First-principles data

r²SCAN+rVV10 with HSE06 band edges predicts that the interface between Sb(0001) and zircon-type YVO4(100) has a Schottky barrier height for electrons of 0.29 eV. r2SCAN gives Sc3P2Te (P6_3/mmc, hexagonal) a plasma frequency ωp of 3.02 eV, a r.m.s. Fermi speed of 5.17 ×10⁵ m/s, an electrical resistivity times electron MFP of 28.1 ×10⁻¹⁶ Ω m², a lowest plasma frequency ωp of 0.48 eV, a Drude plasma energy (maximum over directions) of 3.68 eV and a ρλ product along the best axis of 18.9 ×10⁻¹⁶ Ω m². PBEsol gives platinum monoboride (Cmcm, orthorhombic) (in the unit cell of NiB) a DOS near EF (about ±0.2 eV) of 0.170 states/eV per atom and a mean Fermi velocity ⟨vF⟩ of 8.900 10⁵ m/s. r2SCAN predicts that Y4PSe2Te (P2/m, monoclinic) has a DOS near EF (about ±0.2 eV) of 0.373 states/eV per atom. PBEsol gives Ge2SiC (P-4m2, tetragonal) (uniaxial [110] strain of +0.75%) a DOS near EF (about ±0.2 eV) of 0.067 states/eV per atom, a strain energy of 0.397 meV per atom and a σ_uniaxial (tensile > 0) of 1.102 GPa. r2SCAN gives PdMo4Ta5 (P4/mmm, tetragonal) a nearest-neighbour bond length d(Ta–Mo) of 2.72 Å and a nearest-neighbour bond length d(Ta–Pd) of 2.82 Å. HSE06 + spin-orbit coupling predicts that Bi2Sn4Se7 (C2/m) has an undoped σ/τ along the least conducting axis at room temperature of 4.0 ×10¹⁸ per Ω m s, an undoped σ/τ along the least conducting axis at 600 K of 7.3 ×10¹⁸ per Ω m s and an undoped σ/τ along the least conducting axis at 900 K of 10 ×10¹⁸ per Ω m s. r²SCAN+D3(BJ)-ATM predicts that C16H10ZnN4S4 (C2, monoclinic) ((010)-plane biaxial strain: +2%) has a mean atomic volume of 12.3 Å³ per atom. r2SCAN predicts that diffusion of interstitial Si in zinc blende ZnS (4+ charge state) (remark: In r2SCAN a form with the displaced host atom further from the guest, or the host further rearranged, lies up to 0.5 eV below the lowest compact form; this method missed its lab check) has a ΔEm for three-dimensional migration of 2.24 eV. r2SCAN gives Pd8La (I4/mmm, tetragonal) a mean atomic volume of 16.5 Å³ per atom. r²SCAN+rVV10 gives Cd2MgCs2Se4 (C2/m, monoclinic) a nearest-neighbour bond length d(Cd–Se) of 2.59 Å, a nearest-neighbour bond length d(Mg–Se) of 2.76 Å and a nearest-neighbour bond length d(Cs–Se) of 3.59 Å. r²SCAN+rVV10 gives a-Al2O3-SiO2-B2O3 (36.1 mol% SiO2 and 12.3 mol% B2O3, balance Al2O3) (remark: a learned potential made the glass) a density of 2.730 g cm⁻³, a tensile modulus of 104.764 GPa, a mean cationic coordination number ⟨CN⟩ of 4.143, an avg. bond length of 1.717 Å and a formation energy per atom (E_form) of -3.023 eV per atom. PET-OMAD-S (machine-learned potential) gives Ga2AlB2N5 (R3m) a ΔEf of -0.74 eV per atom. r²SCAN+rVV10 gives a-Ge28S43Se7Te22 (remark: a learned potential made the glass) an optical relative permittivity ε_opt of 6.51 and a zero-frequency dielectric constant of 9.61. r2SCAN predicts that CoNi2Zn3 (P4/mmm) has a ΔEf of -0.12 eV per atom. r²SCAN+rVV10 predicts that C12H8Br2N2O2Os (Pc, monoclinic) has a nearest-neighbour bond length d(H–C) of 1.08 Å, a nearest-neighbour bond length d(C–O) of 1.15 Å, a nearest-neighbour bond length d(N–C) of 1.34 Å, a nearest-neighbour bond length d(Os–C) of 1.86 Å and a nearest-neighbour bond length d(Os–Br) of 2.54 Å. r2SCAN predicts that Ir3NbLa2Ge4 (P-4m2, tetragonal) has a ΔEf of -0.77 eV per atom. r²SCAN+rVV10 gives a-HfO2-La2O3-Al2O3-Y2O3 (19.5 mol% La2O3, 18 mol% Al2O3 and 12.8 mol% Y2O3, balance HfO2) (remark: a learned potential made the glass) a density of 6.58 g cm⁻³. r²SCAN+rVV10 with HSE06 band edges gives NdRhO3(011) (Pnma)/TiO2(100) (P4_2/mnm) (remark: 4f levels left out) a valence band offset Ev(film) − Ev(substrate) of 1.71 eV and a conduction band offset Ec(film) − Ec(substrate) of 0.597 eV. r²SCAN+rVV10 predicts that MgZnSn2As4 (I-4) (at 300 K) has a κL along a in a single 100 nm grain of 5.0 W/m·K, a b-axis lattice thermal conductivity of a single 100 nm grain of 5.0 W/m·K and a κL along c in a single 100 nm grain of 4.7 W/m·K. r²SCAN+rVV10 gives Zn2HgMgS3Se (Cm, monoclinic) a conduction-band effective mass of 0.16 m₀. r²SCAN+rVV10 gives neutral Ga_Cu (next to 3 Ca, 3 Cu and 4 Ga) in Ga3Cu8Ca3 (P-1, triclinic) (28 atoms per supercell) a DOS near EF (about ±0.4 eV) of 0.386 states/eV per atom. r2SCAN predicts that a film of crystalline WAlC2 on Al2O3 (remark: a learned potential made the glass) has a vacuum work function of the separated metal slab of 3.925 eV and a work of adhesion Wad for rigid separation of 1.608 J/m2. r²SCAN+rVV10 predicts that a-HfO2-Al2O3 (26.6 mol% Al2O3, balance HfO2) (remark: a learned potential made the glass) has a ⟨Z*⟩ of Al of 3.03 e, a ⟨Z*⟩ of Hf of 4.84 e and a ⟨Z*⟩ of O of -2.28 e.